Calculated properties

* Cs7Au5O2 (Immm), p-type conduction: HSE06 + spin-orbit coupling S (600 K, doping 1e+18 cm⁻³) 671 μV K⁻¹, S (600 K, doping 1e+19 cm⁻³) 472 μV K⁻¹, S (600 K, doping 1e+20 cm⁻³) 273 μV K⁻¹, S (600 K, doping 1e+21 cm⁻³) 63 μV K⁻¹
* ordered Sn0.5Si0.5F3 (Fm-3m), free carriers (electrons): r2SCAN + spin-orbit coupling S (600 K, doping 1e+18 cm⁻³) -678 μV K⁻¹, S (600 K, doping 1e+19 cm⁻³) -480 μV K⁻¹, S (600 K, doping 1e+20 cm⁻³) -285 μV K⁻¹, S (600 K, doping 1e+21 cm⁻³) -112 μV K⁻¹
* MgNb2O6 (C2/m), holes: r2SCAN + spin-orbit coupling S (600 K, doping 1e+18 cm⁻³) 832 μV K⁻¹, S (600 K, doping 1e+19 cm⁻³) 634 μV K⁻¹, S (600 K, doping 1e+20 cm⁻³) 436 μV K⁻¹, S (600 K, doping 1e+21 cm⁻³) 240 μV K⁻¹
* K2SnCl6 (P21/c), electrons: HSE06 + spin-orbit coupling S (600 K, doping 1e+18 cm⁻³) -528 μV K⁻¹, S (600 K, doping 1e+19 cm⁻³) -332 μV K⁻¹, S (600 K, doping 1e+20 cm⁻³) -153 μV K⁻¹, S (600 K, doping 1e+21 cm⁻³) -35 μV K⁻¹